formula	space group	functional	Reuss bulk modulus at 300 K from a machine-learning interatomic potential [GPa]
intermetallic MgCu4Zn8	I4/mmm	a learned potential, Reuss's bound at 300 K, on a structure that the potential relaxed and DFT didn't	87.3
silver cadmium bromide AgCdBr3	R3c	a learned potential, Reuss's bound at 300 K, on a structure that the potential relaxed and DFT didn't	43.2
iron niobium oxide FeNbO4	C2/m	PET-OMat, Reuss's bound at 300 K (on a structure that the potential relaxed and DFT didn't)	149
hafnium zirconium rhodium nitride Hf2Zr3Rh3N	P6_3/mcm	a learned potential, Reuss's bound at 300 K, on a structure that the potential relaxed and DFT didn't	172.9